Computed values

[PET-OMAD-S (machine-learned potential)] Ga8In4AsPSb10 (Cm) (remark: without LO-TO splitting): highest optical phonon frequency at Γ = 325 cm^-1